Simulation summary

When Ca3Mn4Si4 [I-43m] is calculated with DFT-r2SCAN, the cell volume per atom is 19.8 Å^3/atom.